Simulation summary

bilayer NbReTe4
functional: r²SCAN+rVV10
remark: this method failed a lab check: work of separation
interlayer separation energy: 0.341 J/m^2

C9H12ClCuN5O6 (No. 2)
functional: r²SCAN+rVV10
total magnetic moment per atom: 0.00 μB per atom

MgScZr (No. 129)
functional: r2SCAN meta-GGA
σ_abs/V for a small spherical nanoparticle in water at λ = 400–700 nm: 15 μm²/μm³
σ_abs/V for a small spherical nanoparticle in water at λ = 700–1350 nm: 4.4 μm²/μm³

I6MnRbV (No. 5)
functional: r²SCAN+U+rVV10
cell volume per atom: 41.1 Å³ per atom

Ba3Fe2O8Zr (No. 164)
functional: r²SCAN+U
electron mass m* in the basal (ab) plane: 4.2 m_0
electron mass parallel to the c-axis: 22 m_0

Co9CuPd2 (No. 71)
functional: HSE12s
remark: doubtful: the cell isn't fully relaxed
calculated E_gap: 0.00 eV

MgO4V2 (No. 1)
functional: HSE06 hybrid DFT
calculated smallest direct band-gap energy Eg,dir: 2.47 eV

CrMo4Nb3 (No. 123)
functional: r2SCAN meta-GGA
σ_abs/V for a small spherical nanoparticle in water at λ = 400–700 nm: 11 μm²/μm³
σ_abs/V for a small spherical nanoparticle in water at λ = 700–1350 nm: 3.5 μm²/μm³